First-principles data

Ba3Ga2 in C2/c / DFT (r2SCAN) / cohesive energy Ec 2.76 eV/atom / N(EF) 0.50 per eV per atom / γ_bare 5.90 mJ/(mol K²) / D_calc 4.96 g/cm3
Fe3CoAl4 in P4/mmm / PBEsol+DMFT / electronic specific-heat coefficient γ 35.928 mJ/(mol K²)
ScNbCoRu in P4mm / DFT (r2SCAN) / ΔE_hull 22 meV atom⁻¹ / cohesive energy Ec 5.76 eV/atom / N(EF) 0.66 per eV per atom / γ_bare 6.24 mJ/(mol K²) / D_calc 7.89 g/cm3
Ni2Pd4Zn in C2/m / DFT (r2SCAN) / ΔE_hull 75 meV atom⁻¹ / cohesive energy Ec 4.02 eV/atom / N(EF) 0.83 per eV per atom / γ_bare 13.65 mJ/(mol K²) / D_calc 10.63 g/cm3
Pd3VSe4 in P-43m / r²SCAN+rVV10 / ΔE_hull 149 meV atom⁻¹ / cohesive energy Ec 4.06 eV/atom / N(EF) 0.96 per eV per atom / γ_bare 18.00 mJ/(mol K²) / D_calc 5.90 g/cm3
CsWF7 in Pa-3 / DFT (r2SCAN) / isochoric molar heat capacity at 50 K 70.2 J/(mol K) / isochoric molar heat capacity at 100 K 100.8 J/(mol K) / isochoric molar heat capacity at 200 K 152.1 J/(mol K) / isochoric molar heat capacity at 298 K 180.9 J/(mol K) / isochoric molar heat capacity at 600 K 211.5 J/(mol K) / isochoric molar heat capacity at 1000 K 219.6 J/(mol K)
CaZrCu2 in P4/mmm / DFT (r2SCAN) / ΔE_hull 77 meV atom⁻¹ / cohesive energy Ec 3.96 eV/atom / N(EF) 0.68 per eV per atom / γ_bare 6.44 mJ/(mol K²) / D_calc 5.48 g/cm3
Ba2Au6Si3 in P-62m / DFT (r2SCAN) / ΔE_hull 76 meV atom⁻¹ / cohesive energy Ec 3.99 eV/atom / N(EF) 0.41 per eV per atom / γ_bare 10.7 mJ/(mol K²) / D_calc 10.46 g/cm3 / formation energy with SOC -0.487 eV/atom